- AlN (R3m): PET-OMat-S+D3(BJ) (machine-learned potential) mean lattice thermal conductivity at 300 K 224.1 W/(m K), lattice thermal conductivity across the c axis at 300 K 247.7 W/(m K), lattice thermal conductivity along the c axis at 300 K 176.8 W/(m K), mean lattice thermal conductivity at 300 K with a single isotope of each element 224.3 W/(m K); vs lab value: AlN (P63mc): thermal conductivity = 170 W/(m K) (packaging ceramic), thermal conductivity = 285 W/(m K) (300 K); AlN (phase not stated): thermal conductivity = 185 W/(m K) (ceramic, sintered with 5% YF3, yttrium aluminate second phase)
- AlGa2P3 (Pmm2): PET-OMAD-S (machine-learned potential) mean lattice thermal conductivity at 300 K 35.80 W/(m K), mean lattice thermal conductivity at 300 K with a single isotope of each element 36.55 W/(m K)
- Al3As2N (I-4m2), ε_biax = +3% in the (001) plane: PET-MAD-S 1.6+D3(BJ) (machine-learned potential) mean lattice thermal conductivity at 300 K 16.63 W/(m K), lattice thermal conductivity across the c axis at 300 K 18.58 W/(m K), mean lattice thermal conductivity at 300 K with a single isotope of each element 16.63 W/(m K)
- Ruddlesden-Popper Ba2O4Sn, [100] axis strained uniaxially by +3%: PET-MAD-S 1.6 (machine-learned potential) mean lattice thermal conductivity at 300 K 5.181 W/(m K), lattice thermal conductivity across the c axis at 300 K 5.575 W/(m K), lattice thermal conductivity along the c axis at 300 K 4.394 W/(m K), mean lattice thermal conductivity at 300 K with a single isotope of each element 5.207 W/(m K)
- Si3Sn (P-3m1), external pressure of 6 GPa: PET-OMat-S (machine-learned potential) mean lattice thermal conductivity at 300 K 23.09 W/(m K), lattice thermal conductivity across the c axis at 300 K 26.36 W/(m K), lattice thermal conductivity along the c axis at 300 K 16.56 W/(m K), mean lattice thermal conductivity at 300 K with a single isotope of each element 24.02 W/(m K)
- CdS2Zn (Pmn21): PET-MAD-S 1.6 (machine-learned potential) mean lattice thermal conductivity at 300 K 8.205 W/(m K), mean lattice thermal conductivity at 300 K with a single isotope of each element 8.576 W/(m K)